Ga6 Mg1 Ru5 [Immm] was studied in DFT-r2SCAN, where its Ru 4d electron count per atom (filled states) equals 7.6, its band center ε_4d − EF of occupied Ru states equals -2.21 eV, its Ga 4s electron count per atom (filled states) equals 1.0, its band center ε_4s − EF of occupied Ga states equals -7.62 eV, its Ga 4p electron count per atom (filled states) equals 2.1 and its band center ε_4p − EF of occupied Ga states equals -4.15 eV.
Ge1 In3 La2 Pt4 [P4̄m2] was studied in DFT-r2SCAN, where its DOS at the Fermi level equals 0.55 per eV per atom.